{"compound": "TiS3", "space_group": "P21/m", "system": "+4.5% shear strain between [010] and [001]", "method": "MACE-MPA-0+D3(BJ) (machine-learned potential)", "remark": "doubtful", "E_strained − E_unstrained [meV/atom]": 2.960, "shear stress τ [GPa]": 1.308}
{"compound": "MnNi₂Al₅", "space_group": "I4/mmm", "method": "r2SCAN meta-GGA", "magnetisation μ0M [T]": 0.30, "DOS spin polarization at EF [%]": 2}
{"compound": "MgSc₂CSn", "space_group": "P4/mmm", "method": "HSE06 hybrid DFT", "remark": "without LO-TO splitting", "highest phonon wavenumber at q = 0 (without LO–TO splitting) [1/cm]": 599}
{"compound": "ScGe2", "space_group": "Cmcm", "method": "r2SCAN meta-GGA", "Sc 3d electron count per atom (filled states)": 2.0, "normalized first moment of the occupied Sc 3d projected density of states about EF [eV]": -1.93, "Ge 4s electron count per atom (filled states)": 1.4, "normalized first moment of the occupied Ge 4s projected density of states about EF [eV]": -8.30, "Ge 4p electron count per atom (filled states)": 2.8, "normalized first moment of the occupied Ge 4p projected density of states about EF [eV]": -3.03}